Computed values

intermetallic Mn₂Fe₅Al (space group I4/mmm) / DFT (r2SCAN) / maximum local magnetic moment: 3.53 μ_B / μ_0M: 1.45 T / magnitude of the spin polarization at the Fermi level: 45 % / min(E_non-FM) − E_FM: -69 meV per magnetic atom
thallium neptunium oxide (Tl₄NpO₅) (space group I4/m) / r2SCAN+rVV10 / maximum local magnetic moment: 1.00 μ_B / μ_0M: 0.00 T / min(E_non-FM) − E_FM: -4 meV per magnetic atom
Mg2CoSe3 (space group Imm2) / r2SCAN+rVV10 / maximum local magnetic moment: 2.22 μ_B / μ_0M: 0.00 T / min(E_non-FM) − E_FM: -195 meV per magnetic atom
zinc vanadium oxide (Zn₂V₃O₈) (space group P6₃mc) / r2SCAN+U (remark: the magnetic order is undecided) / maximum local magnetic moment: 0.81 μ_B / μ_0M: 0.26 T / min(E_non-FM) − E_FM: 1 meV per magnetic atom